Crystal & Symmetry & Method & Remark & Result \\
\hline
Mo3Cr & Immm & r²SCAN & - & cell volume (8 atoms) 117.2 Å³; volume per atom 14.66 Å³ \\
KSnCl3 & P212121 & r²SCAN+rVV10 & - & unit cell volume 567.2 Å³; number of formula units Z 4; volume per atom 28.36 Å³ \\
PbZr4S8 & R-3m & r²SCAN+rVV10 & - & unit-cell volume (hexagonal axes, Z = 3) 959.4 Å³; volume per atom 24.60 Å³ \\
trigonal Te & P3121 & HSE & - & conventional cell volume 109.5 Å³; number of atoms in the cell 3; volume per atom 36.51 Å³ \\
Cs4ClF3 & Pm-3m & LDA & - & unit cell volume 234.9 Å³; number of atoms in the cell 8 \\
ErTi31C31H & C2/m & r²SCAN & - & conventional cell volume 1318 Å³; number of formula units Z 2 \\
NaBeCrF5 & C2/c & r²SCAN+U & - & volume of the conventional unit cell 385.3 Å³; number of formula units Z 4 \\
LaPtAsO & P4/nmm & GGA-PBEsol & - & conventional cell volume (8 atoms) 145.1 Å³ \\
HgTe2 & P3221 & r²SCAN+rVV10 & - & conventional cell volume 289.5 Å³; number of formula units Z 3; volume per atom 32.17 Å³ \\
ZrO2 & C2/m & GGA-PBEsol & - & unit cell volume 352.6 Å³; number of formula units Z 8 \\
PdAg2 & P-3m1 & LDA & - & conventional cell volume (3 atoms) 45.95 Å³ \\
B2 NiSi & Pm-3m & LDA & - & unit cell volume 21.59 Å³; number of atoms in the cell 2 \\
Mo2Pd10Cu3Ag & Amm2 & GGA-PBEsol & doubtful: it relaxed to a cell whose proportions differ from the given one's by over 8% & cell volume V 452.7 Å³; number of atoms in the cell 32 \\
Dy2Sn2O7 & Fd-3m & r²SCAN & - & cell volume V (88 atoms) 1120 Å³ \\
Al5InN4As2 & Cm & PET-MAD-S 1.6 (machine-learned potential) & - & unit cell volume 350.7 Å³; number of atoms in the cell 24; volume per atom 14.61 Å³ \\
vacancy-ordered double perovskite Rb2PdBr6 & - & r²SCAN+rVV10 & - & volume of the conventional unit cell (36 atoms) 1095 Å³ \\
Ge10SiC & Cm & r²SCAN & - & unit cell volume 493.0 Å³; number of formula units Z 2; volume per atom 20.54 Å³ \\
In2Al2AsPSb2 & Pm & GGA-PBE & - & conventional cell volume (8 atoms) 232.4 Å³; volume per atom 29.05 Å³ \\
BaSrGa2 & C2 & r²SCAN & - & unit cell volume (32 atoms) 1181 Å³ \\
ZrAs & F-43m & WC & - & conventional cell volume 215.8 Å³; number of atoms in the cell 8 \\
CoNi3Pt4 & P1 & SevenNet-l3i5 (machine-learned potential) & - & cell volume (Z = 1) 107.3 Å³; volume per atom 13.41 Å³ \\
WMoS2Se2 & P-6m2 & rev-vdW-DF2 & - & cell volume V 115.0 Å³; number of formula units Z 1 \\
RhNiAl2 & P4/mmm & GGA-PBEsol & - & volume of the unit cell 49.89 Å³; number of formula units Z 1 \\
Ti20Ta4C12N & P-3m1 & r²SCAN & - & unit cell volume 479.5 Å³; number of atoms in the cell 37 \\